DFT results

[DFT (r2SCAN)] monoclinic Ca2PdAg (space group No. 11): Pd–Ag nearest-neighbor distance = 2.79 angstrom, Ca–Pd nearest-neighbor distance = 3.07 angstrom
[DFT (r2SCAN)] orthorhombic YRh2Si (space group No. 63): shear elastic modulus = 53.3 GPa, Young's modulus = 144 GPa, Poisson's ratio σ = 0.35, density ρ = 7.64 g/cm^3, bulk modulus = 156 GPa, A_U = 0.44
[hybrid DFT (HSE06)] rhombohedral Ba3MoO6 (space group No. 148), oxygen-site fluorine (site 1 of 2), substitution level 1/24: calculated widest gap in the density of states around E_F = 2.452 eV, calculated energy gap between occupied and unoccupied states = 1.365 eV, total magnetization of the cell = 1 Bohr magnetons, maximum site-projected spin moment = 0.513 Bohr magnetons
[DD-RSH-CAM] orthorhombic Sr2ScGaO5 (space group No. 46), oxygen-site nitrogen, 4b site (0.25, 0.66, 0.34): acceptor ionization energy (0/−) = 2.81 eV, transition level ε(0/−) measured down from the CBM = 3.19 eV
[DFT (LDA)] Tl3TaS4 (space group I-43m): frequency of the lowest Γ-point optical mode (negative values denote imaginary frequencies) = 31.15 1/cm
[HSE06 + SOC] rhombohedral Bi2Te3 (space group No. 160): intrinsic thermopower at 300 K = -155 μV K⁻¹, intrinsic thermopower at 600 K = -99 μV K⁻¹, intrinsic thermopower at 900 K = -67 μV K⁻¹
[r2SCAN+rVV10 with HSE06 band edges] nickel (001) deposited on strontium fluoride (111): n-type barrier height = 3.64 eV
[DFT (r2SCAN)] tetragonal LaIn2Al (space group No. 123): La-site V_zz = 1.31 ×10²¹ V/m², quadrupole asymmetry parameter for lanthanum = 0.00, La quadrupolar coupling magnitude = 6.53 MHz, highest La NQR frequency = 1.40 MHz, In-site V_zz = 11.1 ×10²¹ V/m², quadrupole asymmetry parameter for indium = 0.10